{"formula": "BaPtAl", "sg": "P4/nmm, no. 129", "xc": "r²SCAN+rVV10", "width of hyperbolic range [eV]": 0.07, "mean interband ε2 from 800 to 2500 nm": 23}
{"formula": "Cs₃Ba₄(CO₃)₃F₅", "sg": "P6₃mc, no. 186", "xc": "DFT (r2SCAN)", "remark": "has imaginary modes; without LO-TO splitting", "top optical phonon [cm⁻¹]": 1449}